Computed values

compound & symmetry & system & functional & remark & result \\
\hline
C4GeSi3 & #115 & under uniaxial strain of +3% in the [001] direction, other dimensions fixed & LDA+SOC & - & calculated Eg^dir 1.541 eV \\
Al2CoNTa3 & #227 & - & r2SCAN & - & logarithmic derivative of the magnetic moment with respect to volume 5.65; bulk modulus 226 GPa \\
Al2BaGaMg & #44 & - & r2SCAN & - & compression modulus 49 GPa \\
AuPdV & #44 & - & r2SCAN & - & shear elastic modulus 59 GPa; elastic modulus (E) 157 GPa \\
Cu4Ga3Zn2 & #12 & - & r2SCAN & - & 400–700 nm absorption cross section per volume of a sphere in water in the small-particle limit 14 μm²/μm³; 700–1350 nm absorption cross section per volume of a sphere in water in the small-particle limit 3.0 μm²/μm³ \\
Ca2O9SrTe3 & #4 & - & r2SCAN & - & centre wavenumber of the strongest Raman band 802 1/cm; integrated intensity of the strongest Raman line as a percentage of the total 23; absolute Raman scattering efficiency of the strongest line 180 ×10⁻⁹ per cm per sr; summed Raman efficiency ΣS_i (all peaks) 790 ×10⁻⁹ per cm per sr; mean optical dielectric constant 3.22 \\
CuIrO5Sr & #15 & - & r2SCAN & - & heat of formation -1.38 eV/atom \\
MgMn2O6Zn & #146 & - & r²SCAN+U & - & magnetization M 0.60 μB/atom \\
BaCr2Nb2O11 & #5 & - & r²SCAN+U & - & stiffness coefficient c44 35.6 GPa; stiffness coefficient c55 34.5 GPa; stiffness coefficient c66 34.2 GPa; stiffness coefficient c15 1.8 GPa; stiffness coefficient c25 7.6 GPa; stiffness coefficient c35 1.8 GPa \\
fluorite-type PtSn2 & - & dilute solid solution of tellurium & r2SCAN & it replaces Sn & solution energy at the solubility limit 1.39 eV; volume change 5.2 Å³ per solute atom \\
TiOBr & Pmmn & at 300 K & r²SCAN+U+rVV10 & - & median speed of heat-carrying phonons along the lowest-κ direction 1.5 km/s; median relaxation time of heat-carrying phonons along the lowest-κ direction 67 ps \\
Ba3Sc2MoO9 & P-3m1 & at 600 K & r2SCAN & - & force from third-order IFCs as % of that from second-order IFCs at classical thermal displacements 20; 4ph percentage of the scattering rate of heat-carrying modes 15; percentage of κ_lat carried by phonon coherences 26 \\
ClGeN3 & #11 & - & r2SCAN & doubtful: it relaxed to a cell whose proportions differ from the given one's by over 8% & mh* (harmonic average over directions) 1.335 m_e \\
Rh5Ta3 & #65 & +1.6% biaxial (001) strain at constant perpendicular cell length & HSE06 & - & DOS within ~0.2 eV of EF 0.457 states/eV per atom; strain-induced change in total energy 13.54 meV atom⁻¹; mean in-plane normal stress in the tension-positive convention 8.606 GPa \\
junction between aluminum phosphide and aluminum arsenide, (001) orientation, at the in-plane lattice constant of AlP & - & - & HSE06 with spin–orbit coupling & - & conduction band discontinuity ΔEc (positive if higher in AlAs) 0.125 eV; valence band discontinuity ΔEv (positive if higher in AlP) -0.709 eV; calculated bandgap of AlP 2.250 eV; calculated bandgap of AlAs 1.666 eV \\
Eu2H4Pd & #62 & - & r2SCAN & - & F_vib(50 K) 89 meV atom⁻¹; F_vib(100 K) 85 meV atom⁻¹; F_vib(200 K) 71 meV atom⁻¹; F_vib(298 K) 49 meV atom⁻¹; F_vib(600 K) -48 meV atom⁻¹; F_vib(1000 K) -229 meV atom⁻¹ \\
Cu3S3TeV & #160 & - & r2SCAN & - & stiffness coefficient c11 76.6 GPa; stiffness coefficient c12 24.1 GPa; stiffness coefficient c13 31.6 GPa; stiffness coefficient c33 76.7 GPa; stiffness coefficient c44 32.7 GPa; stiffness coefficient c14 3.6 GPa \\
H5NO7Se2V & #11 & - & r²SCAN+U & - & 4p-projected electron count per Se site in the occupied bands 2.1; normalized first moment of the occupied Se 4p projected density of states about the VBM -5.82 eV; 2p-projected electron count per O site in the occupied bands 4.8; normalized first moment of the occupied O 2p projected density of states about the VBM -3.75 eV \\
HfPt2S8Sn & #10 & +1% equibiaxial strain in (001) & rVV10 & - & average volume per atom 21.3 Å3/atom \\
silver(110) deposited on magnesium orthogermanate (110), coincidence cell 2 & - & - & r²SCAN+rVV10 & this method failed a lab check: work of separation & interface separation energy 1.47 J/m² \\
AgCaSi2Zn & #119 & +1.5% equibiaxial strain in (001) & WC & - & DOS within ~0.2 eV of EF 0.219 states/eV per atom \\
CMo2PuSi2 & #123 & - & r2SCAN & - & mean Bader charge on plutonium atoms 1.44 e; mean Bader charge on molybdenum atoms 0.60 e; mean Bader charge on silicon atoms -0.59 e; mean Bader charge on carbon atoms -1.46 e \\
K3Sc3SnS8 & R-3m & at 600 K & r2SCAN & - & phonon thermal conductivity along the a axis 1.7 W/m-K; κ_lat (b axis) 1.7 W/m-K; LTC along the c-axis 0.90 W/m-K \\
Ni4Rh4Zn & I4/mmm & - & r2SCAN & - & ρλ along the worst axis 11.7 ×10⁻¹⁶ Ω m²; spin polarization of the current 61 % \\